{"formula": "Sn2CdZnO6", "sg": "Cm, #8", "xc": "SevenNet-l3i5 (machine-learned potential)", "unit cell volume (20 atoms) [Å³]": 279.6}
{"formula": "WTeSe", "sg": "P6_3mc, #186", "xc": "r2SCAN+rVV10", "unit cell volume (Z = 2) [Å³]": 138.3}
{"formula": "PbCd2S2Te", "sg": "P3m1, #156", "xc": "PET-OMat-S (machine-learned potential)", "unit cell volume [Å³]": 196.7, "number of atoms in the cell": 6, "volume per atom [Å³]": 32.79}
{"formula": "VPuInCl6", "sg": "P-31c, #163", "xc": "r2SCAN+U+rVV10", "unit cell volume (18 atoms) [Å³]": 533.3, "volume per atom [Å³]": 29.63}
{"formula": "CdNaP", "sg": "F-43m, #216", "xc": "PBEsol", "unit cell volume [Å³]": 254.0, "number of formula units Z": 4}
{"formula": "CaRhAs", "sg": "P-6m2", "xc": "rMS-RPBEl", "unit-cell volume [Å³]": 64.65, "number of formula units Z": 1}
{"formula": "TiWPt2Al4", "sg": "Pmm2", "xc": "PBEsol", "unit-cell volume (8 atoms) [Å³]": 120.1}
{"formula": "MgCdGe2P4", "sg": "I-4", "xc": "HSE06", "unit-cell volume [Å³]": 355.7, "number of formula units Z": 2, "volume per atom [Å³]": 22.23}